Simulation summary

Compound & Space group & System & Functional & Splitting between majority- and minority-spin conduction band minima in r²SCAN-based G0W0 [eV] & Quasiparticle spin splitting of the VB edge in r²SCAN-based G_0W_0 [eV] \\
\hline
FeOsO$_{4}$ & P2$_{1}$/c & start: r²SCAN & G0W0 from r²SCAN & 0.00 & 0.00 \\
spinel MnFe2O4 & Fd-3m & start: r²SCAN & G0W0 from r²SCAN & 2.08 & 0.56 \\
beta-MnO$_{2}$ & P4$_{2}$/mnm & start: r²SCAN & G0W0 from r²SCAN & 0.00 & 0.00 \\
MnV$_{2}$O$_{4}$ & I4$_{1}$/a & start: r²SCAN & G0W0 from r²SCAN & 0.26 & 1.44 \\
CoCrF6 & P-1 & start: r²SCAN & G0W0 from r²SCAN & 3.35 & 1.70 \\